{"formula": "Ni3SnSe2S2", "sg": "C2, monoclinic", "xc": "r2SCAN", "energy above hull [meV/atom]": 109, "cohesive energy [eV/atom]": 3.86, "states at Fermi level [per eV per atom]": 0.35, "unenhanced Sommerfeld coefficient [mJ/(mol K²)]": 6.56, "density [g/cm³]": 5.46, "formation energy with spin-orbit coupling [eV/atom]": -0.333}